Calculated properties

1. Br1 Mn1 O4 Tc1 in C2/m, No. 12: r²SCAN+U energy above hull 12 meV/atom, density 3.61 g/cm³
2. Cd1 La1 S1 Sb1 in R-3m, No. 166: MACE-MPA-0 (machine-learned potential) volume 29.0 Å³ per atom
3. AlSe in P63mc: r²SCAN+rVV10 mean Bader basin volume (Al) 9.5 Å³, mean Bader basin volume (Se) 37.2 Å³
4. Pa1 Pt3 in P6_3/mmc, No. 194: r2SCAN highest phonon energy 19 meV
5. I6 Mg2 Sr1 in C2/m, No. 12: rev-vdW-DF2 hole mass (harmonic mean over directions) 0.746 m_e
6. C2 Mn5 in C2/c, No. 15: r2SCAN theoretical band gap 0.00 eV
7. Al1 Ni6 Zr1 in P4/mmm, No. 123: r2SCAN elastic constant (C11) 279 GPa, elastic constant (C12) 139 GPa, elastic constant (C13) 164 GPa, elastic constant (C33) 258 GPa, elastic constant (C44) 127 GPa, elastic constant (C66) 107 GPa
8. ordered BeCd0.5Zn1.5Te3 in P3m1, No. 156, [1-100], [11-20] shear strain component = +3%: HSE06 theoretical smallest direct gap 2.104 eV, energy relative to the unstrained cell 2.089 meV/atom, shear stress 0.801 GPa
9. BaLaNi2As2 in P-3m1: r2SCAN interband ε2 (3 eV) 6.8, interband ε2 (5 eV) 6.7
10. Cs2 F12 Ga3 Na1 in R-3m, No. 166: r2SCAN energy above hull 0.0 meV/atom, cohesive energy 4.23 eV/atom, density 4.27 g/cm³
11. Ni1 O4 P1 in Pna2_1, No. 33: r²SCAN+U mean Bader charge (Ni) 1.67 e, mean Bader charge (P) 3.88 e, mean Bader charge (O) -1.39 e
12. Hf1 Ru2 Si1 in Fm-3m, No. 225, N(Si) center, at the defect's most favorable μ limit: r²SCAN with HSE06 band edges (remark: further charges may be stable) formation energy with Fermi level in mid gap 4.50 eV
13. In2 Rh2 Zn1 in P4/mbm, No. 127: r2SCAN elastic constant (C11) 181 GPa, elastic constant (C12) 131 GPa, elastic constant (C13) 112 GPa, elastic constant (C33) 197 GPa, elastic constant (C44) 64.1 GPa, elastic constant (C66) 62.8 GPa
14. Sc8 Te3 (001) in C2/m, No. 12, terminated by a half layer of Te, with 2 Sc beneath: r2SCAN work function 3.65 eV
15. Cu1 F7 Sr1 Zn1 in P2_1/c, No. 14: HSE06 theoretical band gap 3.63 eV
16. Ca1 Se4 Sr3 in P4/mmm, No. 123: r²SCAN+rVV10 and r²SCAN strongest infrared line 153 cm-1, strongest infrared line's intensity 619 km/mol, total infrared intensity 1773 km/mol, highest polar longitudinal frequency 234 cm-1